Computed values

tetragonal Rh2PtGa (P4/mmm, No. 123) / PET-OMat-S (machine-learned potential) / volume of the unit cell (4 atoms): 58.28 Å³ / volume per atom: 14.57 Å³
tetragonal CrSi2 (I4/mmm, No. 139) / r2SCAN / cell volume V: 69.66 Å³ / number of atoms in the cell: 6 / volume per atom: 11.61 Å³
trigonal Hf2TiN3 (P-3m1, No. 164) / PET-OMAD-S (machine-learned potential) / unit cell volume: 64.25 Å³ / number of atoms in the cell: 6
rhombohedral CdSb2PbO6 (R3, No. 146) / ωB97X / volume of the conventional unit cell (hexagonal axes): 514.4 Å³ / number of atoms in the cell: 30 / volume per atom: 17.15 Å³
rhombohedral Hg2NiWO6 (R3, No. 146) / r²SCAN+U / unit-cell volume (hexagonal axes): 862.8 Å³ / number of formula units Z: 6 / volume per atom: 14.38 Å³
monoclinic Si6CSn2Ge3 (C2, No. 5) / PBEsol / unit cell volume (Z = 2): 491.2 Å³
rhombohedral TiNb3O6 (R-3, No. 148) / r²SCAN+U / cell volume (hexagonal axes, 60 atoms): 786.0 Å³
cubic LiRuNiGa (F-43m, No. 216) / TM / unit cell volume (Z = 4): 191.6 Å³ / volume per atom: 11.97 Å³
Ti2NiCu (P4/nmm) / EAM (force field) / unit cell volume: 116.3 Å³ / number of atoms in the cell: 8
rhombohedral TiNb2AlC3 (R3m, No. 160) / PBEsol / cell volume (hexagonal axes): 245.2 Å³ / number of formula units Z: 3
Mn3Co4Ga (I4/mmm) / MACE-MPA-0 (machine-learned potential) / unit cell volume: 383.1 Å³ / number of atoms in the cell: 32
orthorhombic Ru5Ir3Ag2 (Cmmm, No. 65) / PBE / unit cell volume (Z = 2): 294.6 Å³